Crystal	Symmetry	Case	Theory	Remark	Result
potassium silver sulfide (KAg5S3)	P-62c	Va_S, Wyck. 6h, x/a = 0.09, y/b = 0.87, z/c = 0.25	HSE06 hybrid DFT	further charges may be stable	ε(+/0) − Ev 0.32 eV; donor ionization energy (+/0) 0.89 eV
amorphous La2Hf2O7	-	interstitial F, mean over sites	HSE06 hybrid DFT	this method failed its lab check; a learned potential made the glass	acceptor ionization energy (0/-) 0.92 eV; Ec − ε(0/-) 4.41 eV
SnB2O3F2	P31m	Va_F	r2SCAN+rVV10 with HSE06 band edges	further charges may be stable	ε(+/-) − Ev 4.05 eV; Ec − ε(+/-) 1.75 eV
Cd4TeSe3	Pmm2	Va_Te	r2SCAN+rVV10 with HSE06 band edges	further charges may be stable	ε(2+/0) − Ev 0.79 eV; Ec − ε(2+/0) 0.50 eV
oldhamite (CaS)	-	Ca_i	r2SCAN with HSE06 band edges	further charges may be stable	ε(2+/+) − Ev 3.21 eV; Ec − ε(2+/+) 0.20 eV; ε(+/0) − Ev 3.37 eV; donor ionization energy (+/0) 0.05 eV
cadmium beryllium selenide (CdBeSe2)	Pna2_1	Al_Be	DD-RSH-CAM	further charges may be stable	ε(+/-) − Ev 3.22 eV; Ec − ε(+/-) 0.08 eV
LaPdSbO6	P312	Pd vacancy	r2SCAN with HSE06 band edges	further charges may be stable	ε(+/0) − Ev 1.27 eV; donor ionization energy (+/0) 2.28 eV; acceptor ionization energy (0/-) 1.62 eV; Ec − ε(0/-) 1.93 eV; ε(-/2-) − Ev 1.81 eV; Ec − ε(-/2-) 1.74 eV
monoclinic ZrO2	P21/c	Si on Zr's site next to interstitial O	PBE0	-	ε(+/0) − Ev 1.68 eV; ε(0/2-) − Ev 2.77 eV
β-GeSe2	P21/c	Sb on Ge's site, site 4e at 0.16 0.5 0.3	HSE06 hybrid DFT	-	ε(+/0) − Ev 1.25 eV; donor ionization energy (+/0) 1.27 eV; acceptor ionization energy (0/-) 1.67 eV; Ec − ε(0/-) 0.84 eV
calcium bismuth fluoride (Ca5Bi3F)	I4/mcm	F_i	r2SCAN+rVV10 with HSE06 band edges	-	acceptor ionization energy (0/-) 0.01 eV; Ec − ε(0/-) 0.42 eV
rhombohedral Ca3SiO5	R3m	Cl_O, site 3a: 0 0 0.83	DD-RSH-CAM	further charges may be stable; The perfect crystal gains by a distortion that a defect or a carrier set off in another calculation, so it is probably unstable at 0 K, and these numbers are for the undistorted form	ε(+/0) − Ev 6.59 eV; donor ionization energy (+/0) 0.07 eV
AgCd2GaS4	Pmn21	Ga on Cd's site	r2SCAN with HSE06 band edges	further charges may be stable	ε(+/0) − Ev 2.19 eV; donor ionization energy (+/0) 0.03 eV
hexagonal La2O3	P-3m1	F on O's site next to Si on La's site	HSE06 hybrid DFT	some electrons of F_O–Si_La(-5) may be the host's own; F_O–Si_La(-5) may not be converged; the host may rearrange around F_O–Si_La(-5)	ε(0/5-) − Ev 4.78 eV; Ec − ε(0/5-) 0.53 eV
O-Si glass (33.3 at.% Si, balance O)	-	Li_i, average over sites	r2SCAN meta-GGA	the same calculation in HSE06 failed its lab check; a learned potential made the glass	ε(+/0) − Ev 5.69 eV
Tm3B5O12	Pmna	H_i	HSE06 hybrid DFT	4f levels left out	ε(+/-) − Ev 5.09 eV; Ec − ε(+/-) 2.08 eV
zinc beryllium telluride (Zn3BeTe4)	P-43m	F_Te	r2SCAN+rVV10 with HSE06 band edges	-	ε(+/-) − Ev 1.24 eV; Ec − ε(+/-) 1.54 eV; ε(-/2-) − Ev 2.07 eV; Ec − ε(-/2-) 0.71 eV; ε(2-/3-) − Ev 2.55 eV; Ec − ε(2-/3-) 0.22 eV